Computed values

Within r2SCAN+rVV10, CH5NaO6P2 (P21/c) is found to have a calculated band gap of 6.54 eV.

Within DFT (r2SCAN), Sc4FeCo intermetallic (P4/mmm) is found to have a Re(ε) at 633 nm of -3.0 and an absorptive part ε2 of the complex permittivity for 633 nm light of 16.

Within DFT (PBEsol), a (10-10)-oriented surface of Ca3AgGa3Sn2 intermetallic (P-62m) (18.8 Å thick layer) is found to have a calculated band gap of 0.00 eV.

Hf2Rh3In2 (R-3m) was studied in DFT (r2SCAN), where its imaginary dielectric function ε2 (interband only) at 3 eV equals 11 and its imaginary dielectric function ε2 (interband only) at 5 eV equals 15.

the SnO2 (100) (P42/mnm)/AlInP2 (112) (P-4m2) [zincblende (110)] heterointerface was studied in r2SCAN+rVV10 with HSE06 band edges, where its Ev(film) - Ev(substrate) equals -2.84 eV and its Ec(film) - Ec(substrate) equals -2.18 eV.

Within r2SCAN+rVV10 with HSE06 band edges, antisite arsenic on the aluminum sublattice in potassium aluminum arsenide K3Al2As3 (P21/m) (remark: further charges may be stable) is found to have a (+/0) level relative to the valence band maximum of 0.48 eV, a (+/0) level's depth below the conduction band minimum of 1.60 eV, a (0/2−) level relative to the valence band maximum of 1.26 eV and a (0/2−) level's depth below the conduction band minimum of 0.83 eV.

the beryllium aluminum oxide Be2Al6O11 (P-1) was studied in hybrid DFT (HSE06), where its calculated lowest direct bandgap equals 8.03 eV.

Within PBEsol, from the optical spectrum, the scandium hafnium nitride Sc2HfN3 (Immm) (wavelength: 633, thickness: 10) is found to have a ħω_p (Drude) of 5.77 eV.

LaAs2 (P21/c) was studied in r2SCAN+rVV10, where its C11 equals 116 GPa, its C12 equals 45.4 GPa, its C13 equals 46.5 GPa, its C22 equals 106 GPa, its C23 equals 40.9 GPa and its C33 equals 128 GPa.

Within DFT (r2SCAN), the calcium gallium nitride Ca3GaN3 (P63/m) is found to have an average Bader volume of Ca of 13.3 Å³, an average Bader volume of Ga of 14.0 Å³ and an average Bader volume of N of 19.4 Å³.

Within DFT (r2SCAN), Ca2In2O5 (Pnma) is found to have a convex hull distance ΔE_hull of 70 meV atom⁻¹, a cohesive energy Ec of 4.98 eV atom⁻¹ and a density of 5.07 g/cm3.

Within hybrid DFT (HSE06), the (100) surface of Bi7O5F11 (C2) (ending in F over BiF, from the bulk band edges) is found to have a surface ionization potential (IP) of 7.67 eV.